DFT results

Crystal  Space group  Functional  Linear thermal expansion coefficient αa at 300 K [×10⁻⁶ K⁻¹]  Linear thermal expansion coefficient αb at 300 K [×10⁻⁶ K⁻¹]  c-axis CTE at 300 K [×10⁻⁶ K⁻¹]
Zr8C4O  P-4m2, No. 115  r²SCAN  5.8  5.8  7.2